First-principles data

formula, symmetry, case, method, remark, result, observed
orthorhombic Ni₃(AsO₄)₂ (nickel arsenate), "Cmce, #64", -, "r2SCAN+U with the gap of HSE06, with independent particles", -, film's extinction coefficient k at 193 nm 0.66; film's refractive index n at 193 nm 2.16, -
Ga2GeTe4, I-4, -, r2SCAN+rVV10 shifted to the HSE06 gap, -, refractive index at 589 nm (across c) 3.32; refractive index at 589 nm (along c) 3.04, -
tetragonal K₂ZnSnO₄, "I-4, #82", -, r²SCAN, -, "electrons per atom (filled shells, Sn 5p) 1.0; band centre from the valence band top (filled shells, Sn 5p) -2.96 eV; electrons per atom (filled shells, O 2p) 5.2; band centre from the valence band top (filled shells, O 2p) -1.83 eV", -
monoclinic Ba₂CaPuO₆, "C2/m, #12", -, r²SCAN, -, energy above hull 0.0 meV/atom; cohesive energy 5.77 eV/atom; density 6.76 g/cm³; formation energy with spin-orbit coupling -3.180 eV/atom, "Ba2CaPuO6 (phase not stated): formation enthalpy -3067.5 kJ/mol (single crystal, 298.15 K)"
cubic Sr₂PtPd, "Fm-3m, #225", -, GGA-PBEsol, doubtful, mean Fermi velocity 4.416 10⁵ m/s, -
Si5GeSn4, R3m, at 1 GPa, rev-vdW-DF2, -, density of states within about 0.2 eV of the Fermi level 0.029 states/eV per atom, -
tetragonal Sr₂Au₇Bi, "P-4m2, #115", -, r²SCAN, -, formation energy -0.49 eV per atom, -
NH4(HF)4F, I41/a, -, r2SCAN+rVV10, -, nearest neighbours (H–F) 0.97 Å; nearest neighbours (N–H) 1.02 Å, -
Tl3InS2, C2/m, -, r2SCAN+rVV10, -, states at Fermi level with spin-orbit coupling 0.11 per eV per atom, -
orthorhombic Ba₆TeS₄, "Cmcm, #63", at 300 K, r2SCAN+rVV10, -, cubic forces at classical thermal displacements percent of harmonic 22; four phonon percent of heat carrying phonons scattering 13; tunnelling percent of conductivity 7, -
orthorhombic ScIn₂N₃, "Imm2, #44", -, PET-OMat-S (machine-learned potential), -, lowest optical phonon at the zone centre (negative if imaginary) 106.3 cm⁻¹, -
orthorhombic Y₂RhIrGe₂, "Pmc2₁, #26", -, r²SCAN, -, resistivity times mean free path along worst axis 33.9 ×10⁻¹⁶ Ω m², -
tetragonal BaCoIrP₂, "I-4m2, #119", -, r²SCAN, -, wavelength (dip in reflectance) 490 nm; reflectance (dip in reflectance) 33 %, -
trigonal Ga₃N₂As, "P3m1, #156", "point defect Cd(Ga) (site 3 of 6), 1 in 18", r2SCAN+D3(BJ), -, density of states within about 0.4 eV of the Fermi level 0.064 states/eV per atom, -
monoclinic BaSnS₃, "C2/c, #15", -, r2SCAN+rVV10, -, electron density of states mass 1.6 m_e; effective density of conduction states at 300 K 5.1e+19 per cm³; distance to the next conduction band 1.61 eV; hole mass 0.79 m_e; hole density of states mass 1.2 m_e; effective density of valence states at 300 K 3.5e+19 per cm³, -
Rb2LiRhBr6, P-3m1, -, r2SCAN+rVV10, -, isochoric specific heat at 298 K 0.316 J/(g K), -
rhombohedral Nb₂MnGa₃, "R-3m, #166", -, r²SCAN, -, plasma frequency 2.03 eV; rms Fermi velocity 2.45 ×10⁵ m/s; resistivity times mean free path 31.6 ×10⁻¹⁶ Ω m²; lowest plasma frequency 1.94 eV; highest plasma frequency 2.07 eV; resistivity times mean free path along best axis 31.2 ×10⁻¹⁶ Ω m², -
PtSTe on MoSSe, -, -, r2SCAN+rVV10 with HSE06 band edges, -, electron barrier from the lower sheet into the upper -0.132 eV, -
KVNiAs2, I-4m2, -, HSE, -, calculated least direct gap 0.87 eV, -
tetragonal MnRh₄Al₃, "I4/mmm, #139", -, r2SCAN with spin–orbit coupling, -, magnetic anisotropy constant -0.21 MJ/m³; magnetic anisotropy energy -0.14 meV per magnetic atom; spin magnetisation 0.50 T, -
Cr(110)/NaF(110) interface, -, -, r2SCAN+rVV10 with HSE06 band edges, -, electron barrier 2.42 eV, -
rhombohedral NaNi₂AtO₆, "R3, #146", -, r2SCAN+U shifted to the HSE06 gap, -, calculated onset above band gap 0.28 eV; onset of direct absorption at 10 per μm 2.25 eV; direct absorption at 589 nm 3.3 per μm; efficiency of an ideal solar cell 0.5 μm thick by direct absorption 22.0 %, -
tetragonal Ta₃Ni₄Sn₄(101), "I-42m, #121", no spin, r²SCAN, -, surface energy 1.75 J/m², -
AgMnO2, C2/m, -, HSE, -, electronic permittivity 5.83; refractive index 2.42; birefringence 0.357; reflectance below the gap 0.172; electronic polarisability 7.43 Å³ per formula unit, -
tetragonal Mg₄Sc₆HfZr, "I4/mmm, #139", -, rev-vdW-DF2, -, calculated band gap 0.00 eV, -
rhombohedral La₈Ir₄Au, "R-3m, #166", -, r²SCAN, -, shear modulus 15.5 GPa; Young's modulus 40.4 GPa; Poisson ratio 0.30; density 7.92 g/cm³; hydrostatic bulk modulus 29.6 GPa; universal anisotropy index 1.0, -
Zr2VSi2, P4/mbm, on the lattice of Nb2VSi2, GGA-PBEsol, -, density of states within about 0.2 eV of the Fermi level 0.500 states/eV per atom, -
triclinic MnInF₄, "P-1, #2", -, r2SCAN+U, -, hole mass (at 6° from a) 3.8 m_e; hole mass (at 5° from b) 23 m_e; hole mass (at 5° from the normal to the ab plane) 43 m_e, -
hexagonal MoSe₂ (molybdenum diselenide), "P-6m2, #187", at 1.5 GPa, GGA-PBEsol, -, onset of strong absorption (10 per μm) 1.865 eV; reflectance at 589 nm 43.08 %; refractive index at 589 nm 4.633; extinction coefficient at 589 nm 0.911; refractive index at 193 nm 1.243; extinction coefficient at 193 nm 2.200, MoSe2 (P63/mmc) at ambient pressure: refractive index 4.22
C12H11ClN2O, P21, -, r2SCAN+rVV10, -, quadrupole coupling size (Cl) 68.6 MHz; highest NQR line (Cl) 34.4 MHz, -
Co(0001)/K-ended KMgF₃(001) interface, -, -, r2SCAN+rVV10, this method failed a lab check: a work of adhesion's change between two substrates, work of separation 0.32 J/m²; work of adhesion (at most twice the metal's surface energy) 0.32 J/m²; contact angle 151 degrees, -
monoclinic Ba₂SrCu₃F₁₄, "C2/c, #15", "point defect V(F)⁰, site 8f at 0.25 0.45 0.43, F-rich", r²SCAN, -, unrelaxed formation energy 3.00 eV; change of net moment 1 μB, -